DFT results

Formula, Symmetry, Method, Remark, Result
GaNi2LaN, Cmcm, r²SCAN, -, colour CIELAB (L*) 78; colour CIELAB (a*) 1; colour CIELAB (b*) 8; colour CIELAB (C*) 8
CuPd4Ni4, I4/mmm, r²SCAN, the magnetic order is undecided, net moment 0.0 μB per atom